Simulation summary

DFT-r2SCAN run on intermetallic Sr₂Pd₁₂Cu₅ in #166 finished: conventional cell volume (hexagonal axes, 57 atoms) = 929.7 Å³
r²SCAN+D3(BJ) run on HfSnTe4 in P-1 finished: conventional cell volume = 195.5 Å³, number of atoms in the cell = 6, volume per atom = 32.58 Å³
r²SCAN+rVV10 run on Ba1 Se1 Sn2 Te2 in #139 finished: conventional cell volume = 402.1 Å³, number of formula units Z = 2, volume per atom = 33.51 Å³
EAM (force field) run on ordered W₀.₂₅Mo₀.₇₅ in #71 finished: conventional cell volume (8 atoms) = 126.0 Å³
BEEF-vdW run on Ba1 O8 P2 Se1 in #12 finished: conventional cell volume = 347.8 Å³, number of atoms in the cell = 24
N12 run on Sc3 Se2 Te2 in #12 finished: conventional cell volume (Z = 2) = 340.5 Å³, volume per atom = 24.32 Å³
PBEsol+U run on LiAg3TiSe2S2 in Cmm2 finished: conventional cell volume = 422.7 Å³, number of formula units Z = 2, volume per atom = 23.48 Å³
DFT-r2SCAN run on Ti₂SnO₆ (titanium tin oxide) in #136 finished: conventional cell volume (Z = 2) = 197.5 Å³